compound & space group & method & unit cell volume (22 atoms) [Å³] \\
\hline
Cu$_3$Si$_4$CO$_{12}$F$_2$ & P-1 & r²SCAN+U+rVV10 & 265.3 \\